Simulation summary

HgCdAsI in Pna21, #33 | r2SCAN+rVV10 | bulk modulus 18 GPa
Ca4RuO6 in R-3c, #167 | r2SCAN | bulk modulus 119 GPa
Ca2IrGa2 in C2/m, #12 | r2SCAN | bulk modulus 58 GPa
Sc3Rh2Sn in P4/mmm | r2SCAN | bulk modulus 108 GPa
CaZnF4 in Cmc21, #36 | r2SCAN | bulk modulus 75 GPa
Hf2N2S in P-3m1, #164 | r2SCAN | bulk modulus 182 GPa
Ca4Al6WO16 in I-43m | r2SCAN+D4 | bulk modulus 90 GPa [lab value: Ca4Al6WO16 (sodalite type): bulk modulus = 59 GPa]
Y2TiAl3 in R-3m, #166 | r2SCAN | bulk modulus 82 GPa
Ag8Sn3 in C2/m, #12 | PBEsol | bulk modulus 96 GPa
Cs4Na4PoTe3 in I4mm, #107 | PET-MAD-S 1.6 (machine-learned potential) | bulk modulus 15 GPa
Ti9Si12Se2S in Imm2, #44 | r2SCAN | bulk modulus 131 GPa
Au4Li3 in Immm, #71 | SevenNet-l3i5 (machine-learned potential) | bulk modulus 63 GPa
SrLaPd in Cmcm | r2SCAN+rVV10 | bulk modulus 30 GPa
LaCoCuAl5 in Imm2, #44 | r2SCAN | bulk modulus 98 GPa
RbBaTa2Nb3O9 in P4mm | r2SCAN | bulk modulus 191 GPa
RuPd7 in Fm-3m | r2SCAN | bulk modulus 185 GPa
Nb2W5 in R-3m, #166 | r2SCAN | bulk modulus 275 GPa
BaSr2CaO4 in Cmmm | rigid-ion Morse (force field) | bulk modulus 79 GPa
Pt4Pd3 in Immm | EAM (force field) | bulk modulus 273 GPa
Mn2RhIr6 in C2/m | r2SCAN | bulk modulus 275 GPa
Ti2MoC3 in P63/mmc | r2SCAN | bulk modulus 299 GPa
TiVGe4 in F222, #22 | PBEsol | bulk modulus 134 GPa
P4Se3 in Pnma, #62 | r2SCAN+rVV10 | bulk modulus 9 GPa
C10H10N2O4 in P21/c, #14 | r2SCAN+rVV10 | bulk modulus 12 GPa
Ag6ZnSn in Pmm2, #25 | r2SCAN | bulk modulus 95 GPa
Li2SnS3 in C2/c, #15 | r2SCAN | bulk modulus 46 GPa
Na5SiP3 in P21/c, #14 | r2SCAN | bulk modulus 33 GPa
Ta2V3W in R-3m | r2SCAN | bulk modulus 231 GPa
MgNi2Zn2 in P4/mbm, #127 | r2SCAN | bulk modulus 126 GPa
La3Mg3Pd2Au in P-62m | r2SCAN | bulk modulus 63 GPa
CdTe in P6422 | r2SCAN+rVV10 | bulk modulus 48 GPa [lab value: CdTe (4-coordinated): bulk modulus = 42 GPa]
Sn2TeSe6 in P-31m | r2SCAN+D3(BJ) | bulk modulus 30 GPa